{"compound": "In3SnO6", "space_group": "R-3, #148", "method": "HSE06", "calculated VBM–CBM gap [eV]": 0.0}